Computed values

According to r2SCAN+rVV10, Ca2ScHfBi4 [P2/m] has a bulk modulus B of 52 GPa.

According to r2SCAN with independent particles and HSE06's gap, at long wavelengths, ZnSnO2 [Pca21] has an independent-particle birefringence Δn in the long-wavelength limit of 0.035 and a zero-frequency IPA refractive index n(0) of 2.13.

At the DFT-r2SCAN level, Sc$_{2}$Fe$_{17}$C$_{2}$ [C2/m] shows a magnetic polarization J of 1.88 T and a spin polarization at the Fermi level of 21 %.

According to r2SCAN+rVV10, SrAl$_{4}$O$_{7}$(100) (C2/c) with a ScAl$_{3}$(100) (Pm$\bar{3}$m) overlayer (remark: this method failed a lab check: work of separation) has a work of separation of 0.94 J/m2.